{"formula": "cubic AgPt4Te8", "sg": "F-43m, No. 216", "xc": "r²SCAN+rVV10", "E_above_hull [meV/atom]": 59, "E_coh per atom [eV per atom]": 4.00, "electronic DOS g(EF) [per eV per atom]": 0.33, "band value of the electronic specific heat coefficient [mJ/(mol K²)]": 10.1, "crystal density [g/cm3]": 8.84, "formation energy per atom including spin-orbit coupling [eV per atom]": -0.309}
{"formula": "TiPdCd", "sg": "P4/nmm", "xc": "r2SCAN", "E_above_hull [meV/atom]": 0.0, "E_coh per atom [eV per atom]": 3.71, "electronic DOS g(EF) [per eV per atom]": 0.62, "band value of the electronic specific heat coefficient [mJ/(mol K²)]": 4.38, "crystal density [g/cm3]": 8.57}
{"formula": "orthorhombic BaMg5Pd2", "sg": "Immm, No. 71", "xc": "r2SCAN", "E_above_hull [meV/atom]": 10, "E_coh per atom [eV per atom]": 2.76, "electronic DOS g(EF) [per eV per atom]": 0.55, "band value of the electronic specific heat coefficient [mJ/(mol K²)]": 10.40, "crystal density [g/cm3]": 4.10}
{"formula": "tetragonal Rh8Zr", "sg": "I4/mmm, No. 139", "xc": "PBEsol+DMFT", "electronic specific heat coefficient Cel/T [mJ/(mol K²)]": 29.223}
{"formula": "trigonal AgAuCoSn2", "sg": "P3m1, No. 156", "case": "(11-20) slab, 4.3 Å thick film", "xc": "PBEsol+DMFT", "electronic specific heat coefficient Cel/T [mJ/(mol K²)]": 16.830}
{"formula": "alpha-MoSi2", "sg": "I4/mmm", "xc": "r2SCAN", "electron–phonon mass-enhancement parameter λ": 0.08, "percentage of the electron-phonon coupling constant λ from the three lowest branches [%]": 40, "critical temperature for superconductivity [K]": 0.00, "superconducting Tc from anisotropic theory [K]": 0.00, "phonon-enhanced Sommerfeld coefficient [mJ/(K² mol of formula units)]": 0.52, "sum of the spin-up and spin-down DOS at the Fermi energy [per eV per atom]": 0.07, "expt.": "Sommerfeld coefficient = 0.57 mJ/(mol K²) (low-temperature specific heat)"}
{"formula": "hexagonal Bi2MnZr6", "sg": "P-62m, No. 189", "xc": "r2SCAN", "E_above_hull [meV/atom]": 0.0, "E_coh per atom [eV per atom]": 5.00, "electronic DOS g(EF) [per eV per atom]": 0.55, "band value of the electronic specific heat coefficient [mJ/(mol K²)]": 11.70, "crystal density [g/cm3]": 8.30, "formation energy per atom including spin-orbit coupling [eV per atom]": -0.322}
{"formula": "monoclinic Al3MgZn", "sg": "P21/m, No. 11", "xc": "r2SCAN", "E_above_hull [meV/atom]": 106, "E_coh per atom [eV per atom]": 2.74, "electronic DOS g(EF) [per eV per atom]": 0.38, "band value of the electronic specific heat coefficient [mJ/(mol K²)]": 4.50, "crystal density [g/cm3]": 3.24}
{"formula": "simmonsite AlF6LiNa2", "xc": "r2SCAN", "heat capacity at constant volume (50 K) [J/(mol K)]": 30, "heat capacity at constant volume (100 K) [J/(mol K)]": 90, "heat capacity at constant volume (200 K) [J/(mol K)]": 169, "heat capacity at constant volume (298 K) [J/(mol K)]": 204, "heat capacity at constant volume (600 K) [J/(mol K)]": 236, "heat capacity at constant volume (1000 K) [J/(mol K)]": 244}
{"formula": "LiPd6Si4", "sg": "P-6m2", "xc": "r2SCAN", "E_above_hull [meV/atom]": 0.0, "E_coh per atom [eV per atom]": 4.71, "electronic DOS g(EF) [per eV per atom]": 0.22, "band value of the electronic specific heat coefficient [mJ/(mol K²)]": 5.7, "crystal density [g/cm3]": 7.73}
{"formula": "orthorhombic Al3Pd5", "sg": "Cmmm, No. 65", "xc": "PBEsol+DMFT", "electronic specific heat coefficient Cel/T [mJ/(mol K²)]": 6.152}
{"formula": "monoclinic C6H8CoO4", "sg": "C2/c, No. 15", "xc": "r²SCAN+rVV10", "vibrational entropy S_vib at T = 50 K [J/(mol K)]": 15, "vibrational entropy S_vib at T = 100 K [J/(mol K)]": 53, "vibrational entropy S_vib at T = 200 K [J/(mol K)]": 131, "vibrational entropy S_vib at T = 298 K [J/(mol K)]": 198, "vibrational entropy S_vib at T = 600 K [J/(mol K)]": 369, "vibrational entropy S_vib at T = 1000 K [J/(mol K)]": 540}
{"formula": "hexagonal CuSe2Ti6", "sg": "P-62m, No. 189", "xc": "PBEsol+DMFT", "electronic specific heat coefficient Cel/T [mJ/(mol K²)]": 14.589}
{"formula": "rhombohedral Al2Zn15Zr2", "sg": "R-3m, No. 166", "xc": "r2SCAN", "E_above_hull [meV/atom]": 43, "E_coh per atom [eV per atom]": 2.31, "electronic DOS g(EF) [per eV per atom]": 0.26, "band value of the electronic specific heat coefficient [mJ/(mol K²)]": 11.6, "crystal density [g/cm3]": 7.14}
{"formula": "tetragonal aluminium nitride (AlN)", "sg": "P42/mnm, No. 136", "xc": "r2SCAN", "vibrational entropy S_vib at T = 50 K [J/(mol K)]": 0.2, "vibrational entropy S_vib at T = 100 K [J/(mol K)]": 2.2, "vibrational entropy S_vib at T = 200 K [J/(mol K)]": 10.6, "vibrational entropy S_vib at T = 298 K [J/(mol K)]": 20.4, "vibrational entropy S_vib at T = 600 K [J/(mol K)]": 46.4, "vibrational entropy S_vib at T = 1000 K [J/(mol K)]": 69.6, "expt.": "AlN (P63mc): standard entropy = 20.17 J/(mol K) (298.15 K)"}
{"formula": "cubic TaZn7", "sg": "Fm-3m, No. 225", "xc": "r2SCAN", "E_above_hull [meV/atom]": 56, "E_coh per atom [eV per atom]": 2.29, "electronic DOS g(EF) [per eV per atom]": 0.24, "band value of the electronic specific heat coefficient [mJ/(mol K²)]": 4.48, "crystal density [g/cm3]": 8.97, "formation energy per atom including spin-orbit coupling [eV per atom]": -0.005}